Calculations on electrons in BaPt(PO4)2 (space group C2/m) with r2SCAN + spin-orbit coupling yield a highest power factor over relaxation time (300 K) of 20 ×10¹⁰ W/(m K² s), a highest power factor over relaxation time (600 K) of 32 ×10¹⁰ W/(m K² s) and a highest power factor over relaxation time (900 K) of 36 ×10¹⁰ W/(m K² s). With r2SCAN + spin-orbit coupling, we obtain for mobile electrons in CaAs₂ (space group No. 11) (remark: The undoped crystal's own electrons and holes change the coefficient by 10 μV/K or more up to 10¹⁹ per cm³ at 300 K, up to 10²⁰ at 600 K and up to 10²⁰ at 900 K, and the second set's often at heavier doping and lower temperature too. Those values hang on the overlap, and on giving electrons and holes the same relaxation time. r2SCAN can close a real gap) a highest power factor over relaxation time (600 K) of 43 ×10¹⁰ W/(m K² s) and a highest power factor over relaxation time (900 K) of 81 ×10¹⁰ W/(m K² s). With HSE06 + spin-orbit coupling, we obtain for mobile electrons in Sr₃GeO (space group No. 74) a highest power factor over relaxation time (300 K) of 4.5 ×10¹⁰ W/(m K² s), a highest power factor over relaxation time (600 K) of 12 ×10¹⁰ W/(m K² s) and a highest power factor over relaxation time (900 K) of 20 ×10¹⁰ W/(m K² s). With HSE06 + spin-orbit coupling, we obtain for hole transport in MgScRhO₄ (space group No. 74) a highest power factor over relaxation time (300 K) of 5.3 ×10¹⁰ W/(m K² s), a highest power factor over relaxation time (600 K) of 17 ×10¹⁰ W/(m K² s) and a highest power factor over relaxation time (900 K) of 27 ×10¹⁰ W/(m K² s). With HSE06 + spin-orbit coupling, we obtain for hole transport in Ba₂Sr(PO₄)₂ (space group No. 166) a highest power factor over relaxation time (300 K) of 13 ×10¹⁰ W/(m K² s), a highest power factor over relaxation time (600 K) of 22 ×10¹⁰ W/(m K² s) and a highest power factor over relaxation time (900 K) of 23 ×10¹⁰ W/(m K² s). With HSE06 + spin-orbit coupling, we obtain for holes in YBiV2O8 (space group I-4m2) a highest power factor over relaxation time (300 K) of 9.1 ×10¹⁰ W/(m K² s), a highest power factor over relaxation time (600 K) of 21 ×10¹⁰ W/(m K² s) and a highest power factor over relaxation time (900 K) of 28 ×10¹⁰ W/(m K² s). Calculations on electrons in half-Heusler ErAuSn (space group F-43m) with r2SCAN + spin-orbit coupling (remark: The undoped crystal's own electrons and holes change the coefficient by 10 μV/K or more up to 10²⁰ per cm³ at 300 K, up to 10²⁰ at 600 K and up to 10²⁰ at 900 K, and the second set's often at heavier doping and lower temperature too. Those values hang on the overlap, and on giving electrons and holes the same relaxation time. r2SCAN can close a real gap. In the DFT code and without spin-orbit coupling, HSE06 gives these bands a gap of 0.20 eV) yield a highest power factor over relaxation time (300 K) of 12 ×10¹⁰ W/(m K² s), a highest power factor over relaxation time (600 K) of 33 ×10¹⁰ W/(m K² s) and a highest power factor over relaxation time (900 K) of 56 ×10¹⁰ W/(m K² s). With r2SCAN + spin-orbit coupling, we obtain for hole transport in Sr₃AgSbO₆ (space group No. 167) (remark: The holes are so heavy that they may hop rather than move in bands, which the calculation assumes) a highest power factor over relaxation time (300 K) of 12 ×10¹⁰ W/(m K² s), a highest power factor over relaxation time (600 K) of 13 ×10¹⁰ W/(m K² s) and a highest power factor over relaxation time (900 K) of 12 ×10¹⁰ W/(m K² s). With HSE06 + spin-orbit coupling, we obtain for mobile electrons in ordered Sr₀.₇₅Ca₀.₂₅O (space group No. 221) a highest power factor over relaxation time (300 K) of 11 ×10¹⁰ W/(m K² s), a highest power factor over relaxation time (600 K) of 30 ×10¹⁰ W/(m K² s) and a highest power factor over relaxation time (900 K) of 55 ×10¹⁰ W/(m K² s). Calculations on holes in α-Sr2V2O7 (space group P-1) with HSE06 + spin-orbit coupling (remark: The holes are so heavy that they may hop rather than move in bands, which the calculation assumes) yield a highest power factor over relaxation time (300 K) of 2.1 ×10¹⁰ W/(m K² s). With HSE06 + spin-orbit coupling, we obtain for hole transport in ZrAsO₄ (space group No. 8) a highest power factor over relaxation time (300 K) of 13 ×10¹⁰ W/(m K² s), a highest power factor over relaxation time (600 K) of 18 ×10¹⁰ W/(m K² s) and a highest power factor over relaxation time (900 K) of 17 ×10¹⁰ W/(m K² s). Calculations on mobile electrons in orthorhombic BaZn₂As₂ with r2SCAN + spin-orbit coupling (remark: The undoped crystal's own electrons and holes change the coefficient by 10 μV/K or more up to 10¹⁸ per cm³ at 600 K and up to 10¹⁹ at 900 K, and the second set's often at heavier doping and lower temperature too. Those values hang on the gap, and on giving electrons and holes the same relaxation time. r2SCAN usually makes a gap too narrow. HSE06 gives these bands a gap of 0.72 eV) yield a highest power factor over relaxation time (600 K) of 13 ×10¹⁰ W/(m K² s) and a highest power factor over relaxation time (900 K) of 26 ×10¹⁰ W/(m K² s). With HSE06 + spin-orbit coupling, we obtain for holes in KSn(SO4)F (space group P-1) a highest power factor over relaxation time (300 K) of 5.8 ×10¹⁰ W/(m K² s), a highest power factor over relaxation time (600 K) of 15 ×10¹⁰ W/(m K² s) and a highest power factor over relaxation time (900 K) of 22 ×10¹⁰ W/(m K² s). With r2SCAN + spin-orbit coupling, we obtain for holes in Cu2InGaS4 (space group I-42m) (remark: The undoped crystal's own electrons and holes change the coefficient by 10 μV/K or more up to 10¹⁸ per cm³ at 600 K and up to 10¹⁹ at 900 K, and the second set's often at heavier doping and lower temperature too. Those values, of which some even have their sign reversed, hang on the gap, and on giving electrons and holes the same relaxation time. r2SCAN usually makes a gap too narrow. HSE06 gives these bands a gap of 1.42 eV) a highest power factor over relaxation time (with a coefficient of at least 100 microvolt per K, 300 K) of 14 ×10¹⁰ W/(m K² s). With HSE06 + spin-orbit coupling, we obtain for holes in Ag2BeGeO4 (space group I-4) a highest power factor over relaxation time (300 K) of 28 ×10¹⁰ W/(m K² s), a highest power factor over relaxation time (600 K) of 39 ×10¹⁰ W/(m K² s) and a highest power factor over relaxation time (900 K) of 39 ×10¹⁰ W/(m K² s). With HSE06 + spin-orbit coupling, we obtain for hole transport in zinc orthotitanate (Zn₂TiO₄) (space group No. 95) a highest power factor over relaxation time (300 K) of 24 ×10¹⁰ W/(m K² s), a highest power factor over relaxation time (600 K) of 36 ×10¹⁰ W/(m K² s) and a highest power factor over relaxation time (900 K) of 36 ×10¹⁰ W/(m K² s). With HSE06 + spin-orbit coupling, we obtain for hole transport in Y₂Se₂S (space group No. 63) a highest power factor over relaxation time (300 K) of 3.5 ×10¹⁰ W/(m K² s), a highest power factor over relaxation time (600 K) of 9.7 ×10¹⁰ W/(m K² s) and a highest power factor over relaxation time (900 K) of 18 ×10¹⁰ W/(m K² s). Calculations on hole transport in BaAg₂SiSe₄ (space group No. 121) with HSE06 + spin-orbit coupling yield a highest power factor over relaxation time (300 K) of 2.7 ×10¹⁰ W/(m K² s), a highest power factor over relaxation time (600 K) of 8.2 ×10¹⁰ W/(m K² s) and a highest power factor over relaxation time (900 K) of 18 ×10¹⁰ W/(m K² s). Calculations on mobile electrons in BaIn₂O₄ (space group No. 62) with r2SCAN + spin-orbit coupling yield a highest power factor over relaxation time (300 K) of 2.1 ×10¹⁰ W/(m K² s), a highest power factor over relaxation time (600 K) of 6.2 ×10¹⁰ W/(m K² s) and a highest power factor over relaxation time (900 K) of 12 ×10¹⁰ W/(m K² s). With r2SCAN + spin-orbit coupling, we obtain for hole transport in chalcopyrite-type NaPN₂ a highest power factor over relaxation time (300 K) of 48 ×10¹⁰ W/(m K² s), a highest power factor over relaxation time (600 K) of 61 ×10¹⁰ W/(m K² s) and a highest power factor over relaxation time (900 K) of 57 ×10¹⁰ W/(m K² s). With r2SCAN + spin-orbit coupling, we obtain for hole transport in BaSi(PO₄)₂ (space group No. 12) a highest power factor over relaxation time (300 K) of 16 ×10¹⁰ W/(m K² s), a highest power factor over relaxation time (600 K) of 26 ×10¹⁰ W/(m K² s) and a highest power factor over relaxation time (900 K) of 33 ×10¹⁰ W/(m K² s). With r2SCAN + spin-orbit coupling, we obtain for hole transport in NdRh₃C (space group No. 221) (remark: The undoped crystal's own electrons and holes change the coefficient by 10 μV/K or more up to 10²¹ per cm³ at 300 K, up to 10²¹ at 600 K and up to 10²¹ at 900 K, and the second set's often at heavier doping and lower temperature too. Those values, of which some even have their sign reversed, hang on the overlap, and on giving electrons and holes the same relaxation time. r2SCAN can close a real gap. In the DFT code and without spin-orbit coupling, HSE06 gives these bands no gap) a highest power factor over relaxation time (900 K) of 0.0090 ×10¹⁰ W/(m K² s). Calculations on mobile electrons in Ag₃Rh(PO₄)₂ (space group No. 12) with HSE06 + spin-orbit coupling yield a highest power factor over relaxation time (300 K) of 12 ×10¹⁰ W/(m K² s), a highest power factor over relaxation time (600 K) of 28 ×10¹⁰ W/(m K² s) and a highest power factor over relaxation time (900 K) of 39 ×10¹⁰ W/(m K² s). Calculations on mobile electrons in KAuS (space group No. 63) with HSE06 + spin-orbit coupling yield a highest power factor over relaxation time (300 K) of 4.2 ×10¹⁰ W/(m K² s), a highest power factor over relaxation time (600 K) of 14 ×10¹⁰ W/(m K² s) and a highest power factor over relaxation time (900 K) of 30 ×10¹⁰ W/(m K² s). With HSE06 + spin-orbit coupling, we obtain for mobile electrons in strontium metatantalate (SrTa₂O₆) (space group No. 62) a highest power factor over relaxation time (300 K) of 6.9 ×10¹⁰ W/(m K² s), a highest power factor over relaxation time (600 K) of 21 ×10¹⁰ W/(m K² s) and a highest power factor over relaxation time (900 K) of 38 ×10¹⁰ W/(m K² s). Calculations on hole transport in ZnIn₂SnAs₄ (space group No. 121) with r2SCAN + spin-orbit coupling (remark: The undoped crystal's own electrons and holes change the coefficient by 10 μV/K or more up to 10¹⁸ per cm³ at 300 K, up to 10¹⁹ at 600 K and up to 10¹⁹ at 900 K, and the second set's often at heavier doping and lower temperature too. Those values, of which some even have their sign reversed, hang on the gap, and on giving electrons and holes the same relaxation time. r2SCAN usually makes a gap too narrow. HSE06 gives these bands a gap of 0.49 eV) yield a highest power factor over relaxation time (300 K) of 8.2 ×10¹⁰ W/(m K² s), a highest power factor over relaxation time (600 K) of 29 ×10¹⁰ W/(m K² s) and a highest power factor over relaxation time (900 K) of 56 ×10¹⁰ W/(m K² s). Calculations on hole transport in Ag₂CdGeTe₂Se₂ (space group No. 42) with r2SCAN + spin-orbit coupling (remark: The undoped crystal's own electrons and holes change the coefficient by 10 μV/K or more up to 10¹⁹ per cm³ at 300 K, up to 10²⁰ at 600 K and up to 10²⁰ at 900 K, and the second set's often at heavier doping and lower temperature too. Those values, of which some even have their sign reversed, hang on the gap, and on giving electrons and holes the same relaxation time. r2SCAN usually makes a gap too narrow. HSE06 gives these bands a gap of 0.41 eV) yield a highest power factor over relaxation time (with a coefficient of at least 100 microvolt per K, 300 K) of 16 ×10¹⁰ W/(m K² s). Calculations on hole transport in CuSiAsS (space group No. 160) with HSE06 + spin-orbit coupling yield a highest power factor over relaxation time (300 K) of 9.8 ×10¹⁰ W/(m K² s), a highest power factor over relaxation time (600 K) of 25 ×10¹⁰ W/(m K² s) and a highest power factor over relaxation time (900 K) of 42 ×10¹⁰ W/(m K² s). With r2SCAN + spin-orbit coupling, we obtain for hole transport in Sr₆SeS₅ (space group No. 12) a highest power factor over relaxation time (300 K) of 8.8 ×10¹⁰ W/(m K² s), a highest power factor over relaxation time (600 K) of 27 ×10¹⁰ W/(m K² s) and a highest power factor over relaxation time (900 K) of 41 ×10¹⁰ W/(m K² s). Calculations on electrons in Cu2MgSiTe3S (space group Cm) with HSE06 + spin-orbit coupling yield a highest power factor over relaxation time (300 K) of 7.2 ×10¹⁰ W/(m K² s), a highest power factor over relaxation time (600 K) of 22 ×10¹⁰ W/(m K² s) and a highest power factor over relaxation time (900 K) of 38 ×10¹⁰ W/(m K² s). With HSE06 + spin-orbit coupling, we obtain for hole transport in ordered Mg₀.₂₅Hg₀.₇₅Te (space group No. 121) a highest power factor over relaxation time (300 K) of 5.5 ×10¹⁰ W/(m K² s), a highest power factor over relaxation time (600 K) of 15 ×10¹⁰ W/(m K² s) and a highest power factor over relaxation time (900 K) of 29 ×10¹⁰ W/(m K² s). Calculations on mobile electrons in CsTbS₂ (space group No. 166) with r2SCAN + spin-orbit coupling yield a highest power factor over relaxation time (300 K) of 11 ×10¹⁰ W/(m K² s), a highest power factor over relaxation time (600 K) of 31 ×10¹⁰ W/(m K² s) and a highest power factor over relaxation time (900 K) of 55 ×10¹⁰ W/(m K² s).